Simulation summary

Crystal	Space group	Method	Remark	Result
tetragonal ordered Ni₃Ge₀.₇₅Si₀.₂₅	No. 123	r2SCAN meta-GGA	-	elastic constant C11 315 GPa; elastic constant C12 174 GPa; elastic constant C13 174 GPa; elastic constant C33 316 GPa; elastic constant C44 126 GPa; elastic constant C66 127 GPa
orthorhombic Y₄Au₃Al	No. 25	r2SCAN meta-GGA	-	DOS at EF with SOC 0.69 per eV per atom
tetragonal VZn₈	No. 139	r2SCAN meta-GGA	metallic, and in good metals electrons carry most of the heat	B/G 2.20; speed of sound (longitudinal) 4.53 km s⁻¹; transverse acoustic velocity 2.41 km s⁻¹; average speed of sound 2.69 km s⁻¹; ΘD 332 K; κ_min 0.89 W/(m·K)
YInO3	P63cm	r2SCAN meta-GGA	signs depend on the cell's orientation	ionic contribution to the Pockels coefficient r33 -1.18 pm/V; ionic contribution to the Pockels coefficient r51 0.47 pm/V; ionic contribution to the Pockels coefficient r13 -0.07 pm/V